[measured] Pb (cF4, Fm-3m, 4 atoms per cell, 298 K): volume of the conventional unit cell = 121.3 Å³